| formula | symmetry | method | result |
|---|---|---|---|
| LaAg2Au2 | Immm | HSE06 | unit cell volume 219.9 Å³; number of atoms in the cell 10 |
| In3NPAs | Imm2, No. 44 | PBEsol | volume of the conventional unit cell 269.4 Å³; number of atoms in the cell 12 |
| Cr2MnO4 | Fd-3m, No. 227 | r2SCAN | volume of the conventional unit cell 595.3 Å³; number of formula units Z 8; volume per atom 10.63 Å³ |
| PtRuW2 | Cmmm, No. 65 | PET-OMAD-S (machine-learned potential) | unit cell volume (Z = 2) 118.3 Å³ |
| K2LiInF6 | Fm-3m | PBEsol | unit-cell volume (40 atoms) 557.5 Å³; volume per atom 13.94 Å³ |
| Ca3GeO | Imma, No. 74 | PBEsol | unit cell volume (Z = 4) 409.9 Å³ |
| TiZrSr2O6 | P4/mmm, No. 123 | TM | unit cell volume 132.5 Å³; number of formula units Z 1 |
| orthorhombic MnNiGe | Pnma | r2SCAN | cell volume (Z = 4) 158.0 Å³; volume per atom 13.17 Å³ |
| HfO2 | Pca2_1, No. 29 | SevenNet-0 (machine-learned potential) | volume of the conventional unit cell (12 atoms) 134.8 Å³ |
| TiAl3-type Pd3V | - | PBEsol | unit cell volume 112.1 Å³; number of atoms in the cell 8 |
| Co3ScLu2C6 | C2, No. 5 | MACE-MPA-0 (machine-learned potential) | volume of the unit cell 269.1 Å³; number of formula units Z 2 |
| AlSb | F-43m, No. 216 | revPBE+D3 | volume of the unit cell 237.5 Å³; number of formula units Z 4; volume per atom 29.69 Å³ |
| Mg2In2O5 | P63/mmc | PET-MAD-S 1.6 (machine-learned potential) | cell volume 232.8 Å³; number of formula units Z 2; volume per atom 12.94 Å³ |
| La3Sb2Te | P-3m1, No. 164 | r2SCAN | conventional cell volume 210.0 Å³; number of atoms in the cell 6; volume per atom 35.00 Å³ |
| YSbO4 | I4_1/amd, No. 141 | MACE-MPA-0 (machine-learned potential) | volume of the conventional unit cell 364.1 Å³; number of atoms in the cell 24; volume per atom 15.17 Å³ |
| TaB2F8 | C2/m, No. 12 | rev-vdW-DF2 | unit cell volume (Z = 2) 302.8 Å³ |